Computed values

Within AM05, BiMn4Pd4Sb3 [P-43m, #215] (remark: doubtful: it includes the strain energy of another functional's geometry) is found to have a heat of formation of -0.15 eV/atom.
Nd2O4 [C2/m, #12] (at a temperature of 600 K) was studied in DFT (r2SCAN), where its lattice contribution to the thermal conductivity equals 5.3 W/(m K), its isotopically pure κph equals 5.4 W/(m K), its lattice thermal conductivity at a grain size of 100 nm equals 4.0 W/(m K), its phonon thermal diffusivity Dph equals 2.0 mm²/s, its heat capacity at constant volume (Cv) equals 2.68 MJ/(m³ K) and its anharmonic linewidth/frequency (heat-capacity-weighted, %) equals 4.4.
F on O's site next to Ga on Sn's site in alpha-SnO [P4/nmm] was studied in hybrid DFT (HSE06), where its metastable (2+/+) CTL above the VBM equals 0.50 eV and its metastable (2+/+) CTL below the CBM equals 0.11 eV.
BeAl2SiN4 [Pc] was studied in HSE06+D3, where its cell volume per atom equals 9.1 Å^3/atom.
Within DFT (r2SCAN), Gd2InNi2 [Cmmm, #65] is found to have a magnitude of e²qQ/h at the Ni site of 21.3 MHz, a highest zero-field quadrupole resonance frequency of the Ni nuclei of 11.4 MHz, a Vzz(In) of -12.4 ×10²¹ V/m², a quadrupole asymmetry parameter for indium of 0.22, a magnitude of e²qQ/h at the In site of 231 MHz and a highest zero-field quadrupole resonance frequency of the In nuclei of 38.4 MHz.
The (100) surface of Na2UO4 [Pbam] (5.7 Å film) was studied in hybrid DFT (HSE06), where its calculated Eg equals 4.05 eV.
Cd4Zn3S5Te2 [R3m] was studied in Stillinger-Weber (force field), where its elastic modulus C44 equals 27.25 GPa, its Voigt-Reuss-Hill Poisson ratio ν_VRH equals 0.315, its longitudinal wave velocity of the polycrystalline aggregate equals 4.887 km s⁻¹, its transverse sound velocity vt of the polycrystalline aggregate equals 2.538 km s⁻¹ and its θD^el equals 290.3 K.
BrNaORb2 [P4/mmm, #123] was studied in r2SCAN+rVV10, where its average electron effective mass equals 0.38 m_0.
Within DFT (LDA), B3 zinc(II) oxide (-2.4% strain along [110], no Poisson relaxation) is found to have a lowest optical phonon frequency at Γ (imaginary shown as negative) of 414.4 1/cm.
AsF6NiTl2 [P-1, #2] was studied in r2SCAN+U, where its electron mass 21° off the [101] direction equals 1.7 m_0, its electron mass 24° off the [11−1] direction equals 12 m_0 and its electron effective mass at 18° from the b axis equals 13 m_0.
MnO6PtSr [P312, #149] (at a temperature of 600 K) was studied in DFT (r2SCAN), where its lattice contribution to the thermal conductivity equals 3.0 W/(m K), its isotopically pure κph equals 3.0 W/(m K), its lattice thermal conductivity at a grain size of 100 nm equals 2.5 W/(m K), its phonon thermal diffusivity Dph equals 1.0 mm²/s, its heat capacity at constant volume (Cv) equals 2.88 MJ/(m³ K) and its anharmonic linewidth/frequency (heat-capacity-weighted, %) equals 3.1.
CsCuF5Ni [Imma, #74] was studied in r2SCAN+U, where its heat of formation equals -2.35 eV/atom.